Calculated properties

[r2SCAN+rVV10 with HSE06 band edges] tetragonal Ba2ZrO4(001) on a cubic indium arsenide (110) substrate: valence band discontinuity ΔEv (positive if higher in Ba2ZrO4) = -2.14 eV, conduction band discontinuity ΔEc (positive if higher in Ba2ZrO4) = 2.18 eV
[r2SCAN+rVV10 with HSE06 band edges] Pnma Ca2Ge(001) on F-43m AgI(111)B, fit 2: valence band discontinuity ΔEv (positive if higher in Ca2Ge) = 1.05 eV, conduction band discontinuity ΔEc (positive if higher in Ca2Ge) = -0.532 eV
[r2SCAN+rVV10 with HSE06 band edges] trigonal magnesium chloride (0001) on a tetragonal silver indium selenide (103) substrate, fit 2: valence band discontinuity ΔEv (positive if higher in MgCl2) = -2.99 eV, conduction band discontinuity ΔEc (positive if higher in MgCl2) = 3.13 eV
[r2SCAN+rVV10 with HSE06 band edges] cubic copper(I) iodide (110) on a cubic cadmium selenide (110) substrate, fit 2 (remark: this method missed its lab check): valence band discontinuity ΔEv (positive if higher in CuI) = 0.65 eV, conduction band discontinuity ΔEc (positive if higher in CuI) = 1.81 eV
[r2SCAN+rVV10 with HSE06 band edges] mullite-type Bi2Al4O9(100) on an orthorhombic bismuth metasilicate (100) substrate, fit 2: valence band discontinuity ΔEv (positive if higher in Bi2Al4O9) = 0.855 eV, conduction band discontinuity ΔEc (positive if higher in Bi2Al4O9) = 0.977 eV
[r2SCAN+rVV10 with HSE06 band edges] P42/mcm AgTaF6(102) on R-3m KLaTe2(11-20): valence band discontinuity ΔEv (positive if higher in AgTaF6) = -2.92 eV, conduction band discontinuity ΔEc (positive if higher in AgTaF6) = 0.32 eV
[r2SCAN+rVV10 with HSE06 band edges] half-Heusler ZrCoBi(110) on a cubic rubidium sulfide (110) substrate: valence band discontinuity ΔEv (positive if higher in ZrCoBi) = 2.23 eV, conduction band discontinuity ΔEc (positive if higher in ZrCoBi) = 0.56 eV
[r2SCAN+rVV10 with HSE06 band edges] rhombohedral zinc metatitanate (10-14) on a tetragonal tribarium silicate (112) substrate: valence band discontinuity ΔEv (positive if higher in ZnTiO3) = -3.42 eV, conduction band discontinuity ΔEc (positive if higher in ZnTiO3) = -3.60 eV
[r2SCAN+rVV10 with HSE06 band edges] Cmce LaOS(201) on Fm-3m NaI(100): valence band discontinuity ΔEv (positive if higher in LaOS) = 1.33 eV, conduction band discontinuity ΔEc (positive if higher in LaOS) = -0.63 eV
[r2SCAN+rVV10 with HSE06 band edges] P-3m1 CaMg2N2(0001) on Fdd2 Ba3P4(100): valence band discontinuity ΔEv (positive if higher in CaMg2N2) = -0.44 eV, conduction band discontinuity ΔEc (positive if higher in CaMg2N2) = 1.80 eV
[r2SCAN+rVV10 with HSE06 band edges] Pn-3m SiC2N4(110) on C2/c Y2SiO5(20-1): valence band discontinuity ΔEv (positive if higher in SiC2N4) = 0.14 eV, conduction band discontinuity ΔEc (positive if higher in SiC2N4) = -0.86 eV
[r2SCAN+rVV10 with dielectric-dependent hybrid r2SCAN band edges] tetragonal AlInAs2(112) [zincblende (110)] on a tetragonal copper indium diselenide (110) substrate, fit 2 (remark: not checked against measurements): valence band discontinuity ΔEv (positive if higher in AlInAs2) = 0.03 eV, conduction band discontinuity ΔEc (positive if higher in AlInAs2) = 0.84 eV
[r2SCAN+rVV10 with HSE06 band edges] monoclinic boron carbide (010) on a monoclinic yttrium niobate (010) substrate: valence band discontinuity ΔEv (positive if higher in B4C) = 2.67 eV, conduction band discontinuity ΔEc (positive if higher in B4C) = 1.27 eV
[r2SCAN+rVV10 with HSE06 band edges] Pnnm PtO2(010) on Fd-3m La2Zr2O7(110): valence band discontinuity ΔEv (positive if higher in PtO2) = 0.258 eV, conduction band discontinuity ΔEc (positive if higher in PtO2) = -3.18 eV
[r2SCAN+rVV10 with HSE06 band edges] zinc-blende aluminum antimonide (110) on a rhombohedral Ba3W2O9(11-20) substrate: valence band discontinuity ΔEv (positive if higher in AlSb) = 0.72 eV, conduction band discontinuity ΔEc (positive if higher in AlSb) = -2.65 eV
[r2SCAN+rVV10 with HSE06 band edges] cubic rubidium oxide (110) on a tetragonal Ga2AsP(100) [zincblende (110)] substrate: valence band discontinuity ΔEv (positive if higher in Rb2O) = 0.43 eV, conduction band discontinuity ΔEc (positive if higher in Rb2O) = 1.41 eV
[r2SCAN+rVV10 with HSE06 band edges] tetragonal SmSF(001) on a cubic potassium manganese fluoride (100) substrate (remark: 4f levels left out): valence band discontinuity ΔEv (positive if higher in SmSF) = -0.268 eV, conduction band discontinuity ΔEc (positive if higher in SmSF) = -3.31 eV
[r2SCAN+rVV10 with HSE06 band edges] F-43m AlP(110) on R3c BiAlO3(11-20): valence band discontinuity ΔEv (positive if higher in AlP) = 1.89 eV
[r2SCAN+rVV10 with HSE06 band edges] rhombohedral molybdenum disulfide (0001) on an orthorhombic palladium tetrafluoride (110) substrate, fit 2: valence band discontinuity ΔEv (positive if higher in MoS2) = 1.70 eV, conduction band discontinuity ΔEc (positive if higher in MoS2) = 0.154 eV
[r2SCAN+rVV10 with HSE06 band edges] I4/mcm Ba3SiO5(110) on Pbcn CaNb2O6(100): valence band discontinuity ΔEv (positive if higher in Ba3SiO5) = 1.13 eV, conduction band discontinuity ΔEc (positive if higher in Ba3SiO5) = 0.78 eV
[r2SCAN+rVV10 with HSE06 band edges] rhombohedral yttrium oxyfluoride (0001) on a trigonal SrGeTeO6(0001) substrate: valence band discontinuity ΔEv (positive if higher in YOF) = -1.61 eV, conduction band discontinuity ΔEc (positive if higher in YOF) = -0.20 eV
[r2SCAN+rVV10 with HSE06 band edges] rhombohedral KPrO2(0001) on a cubic rubidium hexachlorostannate (111) substrate (remark: 4f levels left out): valence band discontinuity ΔEv (positive if higher in KPrO2) = 2.83 eV, conduction band discontinuity ΔEc (positive if higher in KPrO2) = 4.08 eV
[r2SCAN+rVV10] Fm-3m PbSe(100) on F-43m ZnTe(100), fit 2 (remark: this method missed its lab check): valence band discontinuity ΔEv (positive if higher in PbSe) = -0.27 eV, conduction band discontinuity ΔEc (positive if higher in PbSe) = -1.67 eV
[r2SCAN+rVV10 with HSE06 band edges] rhombohedral LaSb5O12(10-14) on a rhombohedral magnesium titanate (10-14) substrate: valence band discontinuity ΔEv (positive if higher in LaSb5O12) = 1.18 eV, conduction band discontinuity ΔEc (positive if higher in LaSb5O12) = 0.62 eV
[r2SCAN+rVV10 with HSE06 band edges] rhombohedral alumina(0001) on a tetragonal tin dioxide (100) substrate: valence band discontinuity ΔEv (positive if higher in Al2O3) = 1.66 eV, conduction band discontinuity ΔEc (positive if higher in Al2O3) = 7.00 eV
[r2SCAN+rVV10 with HSE06 band edges] hexagonal beryllium oxide (10-10) on a tetragonal barium titanate (210) substrate: valence band discontinuity ΔEv (positive if higher in BeO) = -1.46 eV, conduction band discontinuity ΔEc (positive if higher in BeO) = 4.85 eV
[r2SCAN+rVV10 with HSE06 band edges] palmierite-type Ba3P2O8(0001) on a palmierite-type barium orthovanadate (0001) substrate: valence band discontinuity ΔEv (positive if higher in Ba3P2O8) = -0.00121 eV, conduction band discontinuity ΔEc (positive if higher in Ba3P2O8) = 1.72 eV
[r2SCAN+rVV10 with HSE06 band edges] tetragonal tungsten trioxide (001) on an antiperovskite Sr3BiN(100) substrate: valence band discontinuity ΔEv (positive if higher in WO3) = -1.82 eV, conduction band discontinuity ΔEc (positive if higher in WO3) = -0.876 eV
[r2SCAN+rVV10 with HSE06 band edges] Immm LiC(112) on P-4m2 AlInP2(100) [zincblende (110)], fit 3: valence band discontinuity ΔEv (positive if higher in LiC) = -2.73 eV, conduction band discontinuity ΔEc (positive if higher in LiC) = -0.270 eV
[r2SCAN+rVV10 with HSE06 band edges] P21/c ZrO2(11-1) on Fm-3m K2PdCl6(100): valence band discontinuity ΔEv (positive if higher in ZrO2) = 0.82 eV, conduction band discontinuity ΔEc (positive if higher in ZrO2) = 3.88 eV
[r2SCAN+rVV10 with HSE06 band edges] P4/nmm CaHCl(001) on R-3m KLaO2(10-14): valence band discontinuity ΔEv (positive if higher in CaHCl) = -2.10 eV, conduction band discontinuity ΔEc (positive if higher in CaHCl) = -2.31 eV
[r2SCAN+rVV10 with HSE06 band edges] Fm-3m NaCl(100) on R-3m KErS2(10-14) (remark: 4f levels left out): valence band discontinuity ΔEv (positive if higher in NaCl) = -2.65 eV, conduction band discontinuity ΔEc (positive if higher in NaCl) = 0.835 eV